Formula & Symmetry & Functional & Result \\
\hline
Li6HgSn & R-3m & r2SCAN meta-GGA & orbital-resolved DOS at E$_F$ for Hg 5d (eV⁻¹ per Hg atom) 0.006; orbital-resolved DOS at E$_F$ for Sn 5s (eV⁻¹ per Sn atom) 0.076; orbital-resolved DOS at E$_F$ for Sn 5p (eV⁻¹ per Sn atom) 0.68 \\
CeCuAsH & P-3m1, No. 164 & r2SCAN meta-GGA & orbital-resolved DOS at E$_F$ for Ce 5d (eV⁻¹ per Ce atom) 0.014; orbital-resolved DOS at E$_F$ for Ce 4f (eV⁻¹ per Ce atom) 0.47; orbital-resolved DOS at E$_F$ for Cu 3d (eV⁻¹ per Cu atom) 0.007; orbital-resolved DOS at E$_F$ for As 4s (eV⁻¹ per As atom) 0.00; orbital-resolved DOS at E$_F$ for As 4p (eV⁻¹ per As atom) 0.005; orbital-resolved DOS at E$_F$ for H 1s (eV⁻¹ per H atom) 0.001 \\